DFT results

| Crystal | Symmetry | System | Functional | Result | experiment |
|---|---|---|---|---|---|
| hexagonal Ti$_7$Al | P$\bar{6}$m2 | - | DFT-r2SCAN | formation energy -0.11 eV per atom | - |
| monoclinic Cu$_{11}$Zn | P2/m | - | DFT-r2SCAN | interband contribution to ε$_2$ at 0.5 eV 14; interband contribution to ε$_2$ at 0.75 eV 4.7; interband contribution to ε$_2$ at 1 eV 2.3; interband contribution to ε$_2$ at 1.25 eV 1.4; interband contribution to ε$_2$ at 1.5 eV 1.0; interband contribution to ε$_2$ at 2 eV 6.1 | - |
| CaMnTe2 | P-3m1 | - | r2SCAN + spin-orbit coupling | magnetocrystalline anisotropy coefficient 0.075 MJ/m³; E$_{MAE}$ 0.053 meV per magnetic atom | - |
| Zn2Pd3O8 | C2/m | - | DFT-r2SCAN | energy above hull (E$_{hull}$) 28 meV per atom; energy of cohesion 3.75 eV per atom; density ρ 6.57 g cm⁻³ | - |
| CeFe3(BO3)4 | R32 | - | r2SCAN+U | incompressibility 176 GPa | - |
| tetragonal YNiP$_2$ | I$\bar{4}$m2 | - | DFT-r2SCAN | avg. Bader vol. (Y) 14.1 Å^3; avg. Bader vol. (Ni) 12.7 Å^3; avg. Bader vol. (P) 19.8 Å^3 | - |
| SrIn2O4 | Pnma | on the r2SCAN structure | PBE0 | theoretical energy gap 4.17 eV | band gap = 3.6 eV (tunnel structure) |
| rhombohedral MgCdS$_2$ | R3m | - | LAK | formation energy -1.31 eV per atom | - |